First-principles data

orthorhombic Fe2AlB2 in Cmmm (temp. 300 K) was studied in r2SCAN (remark: metallic, and in good metals electrons carry most of the heat; the lattice part leaves out scattering by electrons, so may be too high), where its electronic thermal conductivity by Wiedemann Franz at 300 K (PBEsol) equals 23 W/(m K), its lattice thermal conductivity (a) equals 55 W/(m K), its lattice thermal conductivity (b) equals 29 W/(m K) and its lattice thermal conductivity (c) equals 50 W/(m K).

NbSe3 in P21/m (at 300 K) was studied in r2SCAN+rVV10 (remark: metallic, and in good metals electrons carry most of the heat; the lattice part leaves out scattering by electrons, so may be too high), where its electronic thermal conductivity by Wiedemann Franz at 300 K (PBEsol) equals 2.9 W/(m K), its lattice thermal conductivity equals 4.1 W/(m K), its isotopically pure lattice thermal conductivity equals 4.1 W/(m K), its lattice thermal conductivity in 100 nm grains equals 2.5 W/(m K), its lattice thermal diffusivity equals 2.3 mm²/s, its isochoric heat capacity equals 1.79 MJ/(m³ K) and its heat capacity weighted anharmonic linewidth percent of frequency equals 1.2.

Within r2SCAN, FeB-type ZrSi (temp. 300 K) (remark: metallic, and in good metals electrons carry most of the heat; the lattice part leaves out scattering by electrons, so may be too high) is found to have an electronic thermal conductivity by Wiedemann Franz at 300 K of 37 W/(m K), a lattice thermal conductivity (a) of 27 W/(m K), a lattice thermal conductivity (b) of 33 W/(m K) and a lattice thermal conductivity (c) of 28 W/(m K). Experimentally, ZrSi (phase not stated) has a thermal conductivity of 15.6 W/(m K) (293 K).

tetragonal YNiCuSi2 in I-4m2 was studied in r2SCAN (remark: metallic, and in good metals electrons carry most of the heat), where its electronic thermal conductivity by Wiedemann Franz at 300 K equals 69 W/(m K), its bulk over shear modulus equals 1.77, its longitudinal sound speed equals 6.40 km/s, its transverse sound speed equals 3.64 km/s, its mean sound speed equals 4.04 km/s, its Debye temperature equals 487 K and its minimum lattice thermal conductivity equals 1.2 W/(m K).

Within r2SCAN, tetragonal LaHf2Ir2 in I4/mmm (remark: metallic, and in good metals electrons carry most of the heat) is found to have an electronic thermal conductivity by Wiedemann Franz at 300 K of 18 W/(m K), a bulk over shear modulus of 4.29, a longitudinal sound speed of 3.72 km/s, a transverse sound speed of 1.57 km/s, a mean sound speed of 1.77 km/s, a Debye temperature of 187 K and a minimum lattice thermal conductivity of 0.48 W/(m K).

Within r2SCAN, trigonal SrScZn2Ga2 in P-3m1 (remark: metallic, and in good metals electrons carry most of the heat) is found to have an electronic thermal conductivity by Wiedemann Franz at 300 K of 28 W/(m K), a bulk over shear modulus of 1.35, a longitudinal sound speed of 4.80 km/s, a transverse sound speed of 2.93 km/s, a mean sound speed of 3.24 km/s, a Debye temperature of 350 K and a minimum lattice thermal conductivity of 0.78 W/(m K).

Y4ZnS3 in I4/mmm was studied in r2SCAN (remark: metallic, and in good metals electrons carry most of the heat), where its electronic thermal conductivity by Wiedemann Franz at 300 K equals 20 W/(m K), its bulk over shear modulus equals 1.59, its longitudinal sound speed equals 5.63 km/s, its transverse sound speed equals 3.29 km/s, its mean sound speed equals 3.65 km/s, its Debye temperature equals 387 K and its minimum lattice thermal conductivity equals 0.86 W/(m K).

Within r2SCAN, cubic NiAu7 in Fm-3m (remark: metallic, and in good metals electrons carry most of the heat) is found to have an electronic thermal conductivity by Wiedemann Franz at 300 K of 150 W/(m K), a bulk over shear modulus of 6.51, a longitudinal sound speed of 3.28 km/s, a transverse sound speed of 1.17 km/s, a mean sound speed of 1.33 km/s, a Debye temperature of 155 K and a minimum lattice thermal conductivity of 0.48 W/(m K).